First-principles data

| crystal | case | functional | remark | result |
|---|---|---|---|---|
| PtTe on Si(001) | - | r2SCAN with HSE06 band edges | this method failed its lab check | electron injection barrier 0.78 eV; hole injection barrier 0.34 eV |
| hexagonal BN (0001) with a Pd7Se4 (010) overlayer | - | r2SCAN+rVV10 with HSE06 band edges | this method failed a lab check: a barrier's change between two metals on one substrate | electron injection barrier 2.97 eV; hole injection barrier 2.54 eV |
| LaLuO3 (100) with a ZrRu (110) overlayer | - | r2SCAN+rVV10 with HSE06 band edges | this method failed a lab check: a barrier's change between two metals on one substrate | electron injection barrier 2.91 eV; hole injection barrier 3.65 eV |
| MoP/Ge (110) contact | - | r2SCAN with HSE06 band edges | this method failed its lab check | electron injection barrier 0.51 eV; hole injection barrier 0.14 eV |
| Ca2SiO4 (100) with a Ta6S (001) overlayer | - | r2SCAN+rVV10 with HSE06 band edges | this method failed a lab check: a barrier's change between two metals on one substrate | electron injection barrier 1.20 eV; hole injection barrier 4.73 eV |
| Bi in place of Si at the interface of CoSi2(111) on Si(111), type B | 1.95×10¹⁴ per cm² | DFT (r2SCAN) | an idealized interface; this method failed its lab check | electron barrier height 0.25 eV; φB,p 0.53 eV |
| Ti2Pd3/SiGe (001) contact | - | r2SCAN with HSE06 band edges | this method failed its lab check | electron injection barrier 0.64 eV; hole injection barrier 0.40 eV |
| Fe3Al2Si3 (001) with a MoSi2 (110) overlayer | - | r2SCAN+rVV10 with HSE06 band edges | this method failed a lab check: a barrier's change between two metals on one substrate | electron injection barrier 0.77 eV; hole injection barrier 0.24 eV |
| Y3Si5/Si (111) contact, with segregated Zr | - | r2SCAN with HSE06 band edges | this method failed its lab check | electron injection barrier 0.14 eV; hole injection barrier 0.98 eV |
| triclinic HfZrO4 (001) [baddeleyite (001)] with a ZrS (001) overlayer | - | r2SCAN+rVV10 with HSE06 band edges | this method failed a lab check: a barrier's change between two metals on one substrate | electron injection barrier 0.731 eV; hole injection barrier 4.64 eV |
| Ni3Ge/GaN (000-1) contact | - | r2SCAN with HSE06 band edges | this method failed its lab check | electron injection barrier 1.59 eV; hole injection barrier 1.56 eV |
| V3Si/GaN (000-1) contact | - | r2SCAN with HSE06 band edges | this method failed its lab check | electron injection barrier 0.71 eV; hole injection barrier 2.44 eV |